{"compound": "TbKSe₄", "space_group": "P4/nbm, no. 125", "method": "r2SCAN", "unit cell volume (12 atoms) [Å³]": 325.0}
{"compound": "Ti₂GeO₆", "space_group": "C2/m, no. 12", "method": "HSE06", "unit cell volume (Z = 2) [Å³]": 188.6, "volume per atom [Å³]": 10.48}
{"compound": "CdHgSSe", "space_group": "P6₃mc, no. 186", "method": "HSE06", "unit cell volume [Å³]": 219.5, "number of atoms in the cell": 8}
{"compound": "Ba5Rh6O18", "space_group": "Im-3", "method": "r2SCAN", "unit cell volume (58 atoms) [Å³]": 830.6}
{"compound": "rock-salt TmAs", "space_group": "Fm-3m", "method": "r²SCAN+D4", "unit cell volume [Å³]": 191.7, "number of atoms in the cell": 8, "volume per atom [Å³]": 23.96}
{"compound": "WHfN₂", "space_group": "P3̄m1, no. 164", "method": "PET-OMat-S (machine-learned potential)", "unit cell volume (Z = 1) [Å³]": 43.99}
{"compound": "Zn4Te3Se", "space_group": "P-43m", "method": "PET-MAD-S 1.6 (machine-learned potential)", "unit cell volume (8 atoms) [Å³]": 216.0}
{"compound": "Nb₃TaGa₄O₁₆", "space_group": "C2, no. 5", "method": "PBEsol", "unit cell volume [Å³]": 509.2, "number of formula units Z": 2, "volume per atom [Å³]": 10.61}
{"compound": "Pd₃PtTe₄Se₄", "space_group": "Cm, no. 8", "method": "rev-vdW-DF2", "unit cell volume [Å³]": 536.7, "number of atoms in the cell": 24}
{"compound": "CrBrCl", "space_group": "P4/nmm, no. 129", "method": "PBE", "unit cell volume [Å³]": 137.7, "number of formula units Z": 2}
{"compound": "In₃Co₂Mn", "space_group": "Cmmm, no. 65", "method": "SevenNet-l3i5 (machine-learned potential)", "unit cell volume (12 atoms) [Å³]": 219.4}
{"compound": "Ag₃RbCs₂Sb₂", "space_group": "R3̄m, no. 166", "method": "r2SCAN", "unit cell volume (hexagonal axes, 24 atoms) [Å³]": 889.0}
{"compound": "Ti3W2VN6", "space_group": "Amm2", "method": "rev-vdW-DF2", "unit cell volume (Z = 2) [Å³]": 227.6, "volume per atom [Å³]": 9.482}
{"compound": "Cs₂TeCl₄I₂", "space_group": "I4/m, no. 87", "method": "PBEsol", "unit cell volume (18 atoms) [Å³]": 644.2, "volume per atom [Å³]": 35.79}
{"compound": "InLiS₂", "space_group": "Pna2₁, no. 33", "method": "HSE06+D3", "unit cell volume (Z = 4) [Å³]": 345.8, "volume per atom [Å³]": 21.61}
{"compound": "Ni₂FeMn", "space_group": "P4/mmm, no. 123", "method": "r2SCAN", "unit cell volume [Å³]": 47.40, "number of atoms in the cell": 4, "volume per atom [Å³]": 11.85}
{"compound": "NOF", "space_group": "P2₁2₁2₁, no. 19", "method": "r²SCAN+rVV10", "unit cell volume (Z = 4) [Å³]": 160.6, "volume per atom [Å³]": 13.38}
{"compound": "SrNi2Ga2", "space_group": "I4/mmm", "method": "PBEsol", "unit cell volume [Å³]": 176.4, "number of atoms in the cell": 10}
{"compound": "calcite-type FeBO₃", "method": "r2SCAN", "unit cell volume (hexagonal axes, Z = 6) [Å³]": 267.6}
{"compound": "Cs2SeI4", "space_group": "I4/mmm", "method": "r2SCAN", "unit cell volume (Z = 2) [Å³]": 739.9}
{"compound": "PtIn₈P₇F₄₈", "space_group": "P1, no. 1", "method": "r2SCAN", "unit cell volume [Å³]": 961.9, "number of formula units Z": 1}
{"compound": "SnPbSSe", "space_group": "R3m, no. 160", "method": "PET-OMat-S (machine-learned potential)", "unit cell volume (hexagonal axes) [Å³]": 659.1, "number of formula units Z": 6}
{"compound": "Ca₁₀Ge₆F", "space_group": "I4̄2m, no. 121", "method": "r2SCAN", "unit cell volume [Å³]": 866.3, "number of formula units Z": 2}
{"compound": "TiWC₂", "space_group": "P31m, no. 157", "method": "PBEsol", "unit cell volume [Å³]": 132.1, "number of atoms in the cell": 12}
{"compound": "Tl2AgU2Te6", "space_group": "C2/m", "method": "r²SCAN+rVV10", "unit cell volume [Å³]": 780.3, "number of formula units Z": 2, "volume per atom [Å³]": 35.47}
{"compound": "K3GaSe3", "space_group": "P21/c", "method": "r2SCAN", "unit cell volume (Z = 4) [Å³]": 878.1, "volume per atom [Å³]": 31.36}
{"compound": "NbOCl", "space_group": "R3m", "method": "r²SCAN+rVV10", "unit cell volume (hexagonal axes, Z = 3) [Å³]": 135.3}
{"compound": "NaCl-type AmP", "method": "r2SCAN", "unit cell volume (8 atoms) [Å³]": 193.2, "volume per atom [Å³]": 24.15}
{"compound": "BiLa₂Te", "space_group": "Cmme, no. 67", "method": "LDA", "unit cell volume [Å³]": 1070, "number of atoms in the cell": 32, "volume per atom [Å³]": 33.45}
{"compound": "monoclinic WO₃", "space_group": "P2₁/c, no. 14", "method": "r2SCAN", "unit cell volume (32 atoms) [Å³]": 430.8, "volume per atom [Å³]": 13.46}
{"compound": "In₃ZnSr", "space_group": "I4mm, no. 107", "method": "r2SCAN", "unit cell volume [Å³]": 259.0, "number of formula units Z": 2}
{"compound": "SnIn₂Cu₉", "space_group": "P3̄m1, no. 164", "method": "PET-OMat-S (machine-learned potential)", "unit cell volume (Z = 1) [Å³]": 172.3}